Calculated properties

| Crystal | Space group | System | Theory | Lattice thermal conductivity along the a axis [W/(m·K)] | κ_lat (b axis) [W/(m·K)] | κ_L,c [W/(m·K)] |
|---|---|---|---|---|---|---|
| InSbO4 | Cmmm | at 300 K | r2SCAN meta-GGA | 37 | 17 | 46 |